Simulation summary

compound, space group, method, ε2^inter(3 eV), ε2^inter(5 eV)
Pd₃Pt₃In₂, Pmmm, DFT (r2SCAN), 13, 6.6